Simulation summary

We ran BLYP on monoclinic NaSbS2 [C2/c] and found that its formation energy is -0.72 eV/atom. We ran DFT (r2SCAN) on monazite-type PrPO4 (remark: 4f levels left out) and found that its energy above hull is 0.0 meV/atom and its density is 5.21 g/cm³. When Nb4B3C2 [Cmcm, No. 63] is calculated with DFT (r2SCAN), the nearest neighbours (B–B) is 1.80 Å, the nearest neighbours (Nb–C) is 2.12 Å and the nearest neighbours (Nb–B) is 2.35 Å. We ran DFT (r2SCAN) on Hf3Ag4 [I4/mmm, No. 139] and found that its mean Bader charge (Hf) is 1.07 e and its mean Bader charge (Ag) is -0.77 e. When V_Ge in Ba2GeO4 [P2_1/c, No. 14] (in the growth that favours it most) is calculated with r²SCAN with HSE06 band edges (remark: further charges may be stable), the formation energy with Fermi level at valence band top (charge -3) is 11.53 eV and the formation energy with Fermi level at valence band top (charge -4) is 14.89 eV. We ran DFT (r2SCAN) on Cs2Na2B10O17 [C2/c, No. 15] and found that its energy above hull is 0.0 meV/atom, its cohesive energy is 6.24 eV/atom and its density is 3.01 g/cm³. We ran r²SCAN shifted to the HSE06 gap + SOC on PaHTeSe [R3m, No. 160] and found that its refractive index at 589 nm (across c) is 4.83 and its refractive index at 589 nm (along c) is 3.81. We ran r²SCAN+rVV10 on La3AlSe2 [Immm, No. 71] and found that its width of hyperbolic range is 0.00 eV and its mean interband ε2 from 800 to 2500 nm is 24. When Mn2FePtNi8 [Cm, No. 8] (+1.6% biaxial strain in the (100) plane, other dimensions held) is calculated with DFT (r2SCAN), the density of states within about 0.4 eV of the Fermi level is 0.529 states/eV per atom, the spin polarisation near the Fermi level is -38.23 %, the largest spin moment on one atom is 3.754 μB, the energy relative to the unstrained cell is 8.262 meV/atom and the mean in-plane stress, positive in tension is 6.927 GPa. We ran r²SCAN+rVV10 on Cd_Cu (next to 1 Co, 1 Cu and 6 Sn) in CoAu2Cu3Sn6 [P3m1, No. 156] (1 in 9) (remark: doubtful: it includes the strain energy of another functional's geometry) and found that its substitution energy is 0.44 eV. We ran r²SCAN with the gap of HSE06, with independent particles on NaTi2(AsO4)3 [R-3c] and found that its highest principal long-wave refractive index is 1.83 and its energy of the single oscillator that stands for its dispersion is 8.6 eV. We ran r²SCAN shifted to the HSE06 gap on RbNa2BiF6 [R3, No. 146] and found that its onset of direct absorption at 1 per μm is 6.38 eV, its calculated onset above band gap is 0.05 eV, its onset of direct absorption at 10 per μm is 6.68 eV, its direct absorption at 589 nm is 0.00 per μm and its efficiency of an ideal solar cell 0.5 μm thick by direct absorption is 0.0 %. We ran vdW-DF3-opt1 on Ba3WO6 [R-3, No. 148] and found that its volume is 18.2 Å³/atom. When CuMg3O4 [Cmmm, No. 65] is calculated with DFT (r2SCAN), the energy above hull is 64 meV/atom, the cohesive energy is 4.91 eV/atom and the density is 4.44 g/cm³. We ran DFT-LDA on the (010) surface of Cs2TlSb [P21/m] (4.7 Å film) (remark: doubtful: it includes the strain energy of another functional's geometry) and found that its surface energy is 0.24 J/m2. When CuIn2PSe2 [I-4m2, No. 119] is calculated with r²SCAN+rVV10, the gap slope with pressure is 55.9 meV/GPa, the calculated gap slope with log volume is -3.71 eV, the calculated least direct gap slope with log volume is -3.71 eV and the hydrostatic bulk modulus is 66.3 GPa. When a vertical Mo0.25W0.75Se2/Sb2Te3 heterostructure of monolayers is calculated with r²SCAN+rVV10, the binding energy is 15.9 meV/Å², the spacing is 3.62 Å and the interface dipole is -0.0192 eV. When Cl_O in PbTiO3 [C2/c, No. 15] (site 8f at 0.14 0.22 0.85) is calculated with r²SCAN with HSE06 band edges, the zero phonon line (hole capture at charge 0) is 3.10 eV, the relaxation energy (hole capture at charge 0) is 0.84 eV, the mean phonon energy (hole capture at charge 0) is 65 meV, the lower bound on the Huang Rhys factor (hole capture at charge 0) is 12.8, the classical barrier to nonradiative capture (hole capture at charge 0) is 1.53 eV and the emission peak if radiative (hole capture at charge 0) is 2.26 eV. We ran G0W0 with spin-orbit coupling on Bi2TiO5 [Cmc21] and found that its calculated band gap is 3.88 eV. When antiperovskite La3SnC is calculated with DFT (r2SCAN), the states at the Fermi level is 0.48 per eV per atom. When N2O4 [P2_1/c, No. 14] is calculated with r²SCAN+rVV10, the highest phonon frequency is 1850 cm-1, the highest longitudinal phonon frequency at gamma is 1850 cm-1, the mean phonon frequency is 598 cm-1, the Debye temperature of the mean phonon frequency is 1147 K, the widest phonon gap is 417 cm-1 and the zero point energy is 111.2 meV/atom. We ran r²SCAN+rVV10 on amorphous Ag17Se83 (remark: a learned potential made the glass) and found that its density is 5.248 g/cm³, its Young's modulus is 21.228 GPa, its mean coordination is 3.005, its mean bond length is 2.547 Å and its formation energy is 0.073 eV/atom. When La5CeP6 [C2/m, No. 12] is calculated with r²SCAN+rVV10, the formation energy is -1.81 eV/atom. We ran r²SCAN+rVV10 on TlCaPS4 [P2_1/m, No. 11] and found that its mean Bader basin volume (Tl) is 29.9 Å³, its mean Bader basin volume (Ca) is 13.6 Å³, its mean Bader basin volume (P) is 9.8 Å³ and its mean Bader basin volume (S) is 29.0 Å³.